We ran r²SCAN on Tb3WB7 (space group Cmcm) and found that its plasma energy ħω_p is 1.44 eV, its Fermi velocity vF (rms) is 2.87 ×10⁵ m/s, its bulk resistivity × electron mean free path is 76.9 ×10⁻¹⁶ Ω m², its lowest Drude plasma frequency is 1.30 eV, its maximum plasma frequency is 1.64 eV and its figure of merit ρλ along the optimal transport axis is 65.0 ×10⁻¹⁶ Ω m².
We ran r²SCAN on Nb3InC (space group Cmcm) and found that its plasma energy ħω_p is 3.30 eV, its Fermi velocity vF (rms) is 3.61 ×10⁵ m/s, its bulk resistivity × electron mean free path is 17.8 ×10⁻¹⁶ Ω m², its lowest Drude plasma frequency is 2.76 eV, its maximum plasma frequency is 3.74 eV and its figure of merit ρλ along the optimal transport axis is 14.1 ×10⁻¹⁶ Ω m².
When tetragonal SrHf2Pt2 (space group No. 139) is calculated with r²SCAN, the plasma energy ħω_p is 3.36 eV, the Fermi velocity vF (rms) is 4.27 ×10⁵ m/s, the bulk resistivity × electron mean free path is 20.1 ×10⁻¹⁶ Ω m², the lowest Drude plasma frequency is 2.99 eV, the maximum plasma frequency is 3.53 eV and the figure of merit ρλ along the optimal transport axis is 18.6 ×10⁻¹⁶ Ω m².
When orthorhombic Y11Ni4Zn9 (space group No. 65) is calculated with r²SCAN, the plasma energy ħω_p is 2.55 eV, the Fermi velocity vF (rms) is 2.68 ×10⁵ m/s, the bulk resistivity × electron mean free path is 23.3 ×10⁻¹⁶ Ω m², the lowest Drude plasma frequency is 1.72 eV, the maximum plasma frequency is 3.68 eV and the figure of merit ρλ along the optimal transport axis is 13.4 ×10⁻¹⁶ Ω m².
We ran r²SCAN on monoclinic Hf3CSe3 (space group No. 11) and found that its plasma energy ħω_p is 2.18 eV, its Fermi velocity vF (rms) is 4.14 ×10⁵ m/s, its bulk resistivity × electron mean free path is 48.1 ×10⁻¹⁶ Ω m², its lowest Drude plasma frequency is 0.67 eV, its maximum plasma frequency is 3.58 eV and its figure of merit ρλ along the optimal transport axis is 18.6 ×10⁻¹⁶ Ω m².
We ran r²SCAN on orthorhombic BaNiZn3 (space group No. 63) and found that its plasma energy ħω_p is 3.55 eV, its Fermi velocity vF (rms) is 4.97 ×10⁵ m/s, its bulk resistivity × electron mean free path is 20.5 ×10⁻¹⁶ Ω m², its lowest Drude plasma frequency is 2.89 eV, its maximum plasma frequency is 4.06 eV and its figure of merit ρλ along the optimal transport axis is 16.0 ×10⁻¹⁶ Ω m².
We ran r²SCAN on orthorhombic Cu3CrTe2S2 (space group No. 35) and found that its plasma energy ħω_p is 1.56 eV, its Fermi velocity vF (rms) is 2.85 ×10⁵ m/s, its bulk resistivity × electron mean free path is 58.8 ×10⁻¹⁶ Ω m², its lowest Drude plasma frequency is 1.36 eV, its maximum plasma frequency is 1.81 eV and its figure of merit ρλ along the optimal transport axis is 41.4 ×10⁻¹⁶ Ω m².
We ran r²SCAN on monoclinic Rb3K2IrO6 (space group No. 12) and found that its plasma energy ħω_p is 0.83 eV, its Fermi velocity vF (rms) is 0.86 ×10⁵ m/s, its bulk resistivity × electron mean free path is 66.7 ×10⁻¹⁶ Ω m², its lowest Drude plasma frequency is 0.35 eV, its maximum plasma frequency is 1.19 eV and its figure of merit ρλ along the optimal transport axis is 36.3 ×10⁻¹⁶ Ω m².